DFT results

According to r2SCAN+D3(BJ), BiSbP2Te6 (Cm) has a shortest distance from Te to its first shell of neighbours of 2.533 Å and a longest distance from Te to its first shell of neighbours of 3.049 Å.